| compound | symmetry | case | method | remark | result | experimental value |
|---|---|---|---|---|---|---|
| BeLi2F4 | Fd-3m | - | r²SCAN+rVV10, Reuss's bound at 300 K | - | bulk modulus in the Reuss approximation at T = 300 K from the r2SCAN meta-GGA 79.9 GPa | - |
| InAgTe2 | Pmc2_1 | - | r²SCAN with spin-orbit coupling | - | fraction of the CBM spin texture along a single axis (r2SCAN) 87 %; conduction-band-edge spin splitting calculated with r²SCAN 0.000 meV; uniaxial share of the spin texture around the valence band maximum, calculated with r2SCAN 76 %; VB-edge spin splitting Δ_v from r2SCAN 0.000 meV; linear spin-splitting coefficient at the conduction band minimum (r2SCAN) 0.17 eV Å | - |
| InS | - | 2D sheet, bilayer, one layer rotated by 180°, S directly above S | PET-OMat-S+D3(BJ) (machine-learned potential) | - | binding energy per unit area between the two layers 0.171 J m-2 | - |
| ScGe2SbS5 | P3m1 | 2D sheet, 2 monolayers | rVV10 | - | cleavage energy 0.5 J m-2 | - |
| Cs2RbKO4 | P-6m2 | - | r2SCAN meta-GGA | - | average volume per atom 23 A^3/atom | - |
| ScAlN2 | P4/mmm | -1.5% uniaxial strain along [110], other dimensions held | GLLB-SC | - | orientationally averaged effective hole mass (harmonic average) 0.406 m0 | - |
| CuMnCa2Si2 | P-4m2 | - | r2SCAN meta-GGA | - | D_calc 3.52 g/cm3; decomposition energy (negative if stable) 17 meV/atom; cohesive energy 3.90 eV per atom; density of states at the Fermi level 0.27 per eV per atom | - |
| NaVO2 | R-3m | - | SevenNet-l3i5+D3(BJ) (machine-learned potential) | not the ground state | lowest zone-center optical phonon frequency (negative if imaginary) 155.2 cm⁻¹ | - |
| wurtzite-stannite CdLi2GeS4 | - | - | r2SCAN meta-GGA | - | D_calc 3.18 g/cm3; decomposition energy (negative if stable) -29 meV/atom; cohesive energy 3.49 eV per atom | - |
| BaCa3Rh3H12 | R-3m | - | DFT (PBEsol) | - | magnetic moment 0.0 μB/atom | - |
| LiSrTa2O7H | Ama2 | - | HSE06 hybrid DFT | - | theoretical bandgap energy 3.9 eV | - |
| beta-cristobalite SiO2 | I-42d | uniaxial [001] strain of +2% | r2SCAN meta-GGA | - | conduction-band effective mass 0.54 m0 | SiO2 (amorphous): electron mass 0.5 m_e (film, tunnelling effective mass, thermally grown thin oxide, Fowler-Nordheim tunnelling) |
| ZnSiN2 | R-3m | uniaxial [1-100] strain of +3% | SevenNet-l3i5 (machine-learned potential) | - | average volume per atom 9 A^3/atom | - |
| stannite-type SnMnCu2Se4 | - | - | r²SCAN+rVV10 | - | D_calc 5.49 g/cm3; decomposition energy (negative if stable) 20 meV/atom | density 5.42 g/cm³ (tetragonal, experimental density) |
| TiOCl | Pmmn | double counting: following, kelvin: 600 | PBEsol+DMFT at 600 K | - | proportion of states on the magnetic ions at that gap's poorer edge 92 % | - |
| BaLaLuBe2O6 | Cm | - | r2SCAN meta-GGA | - | average volume per atom 13 A^3/atom | - |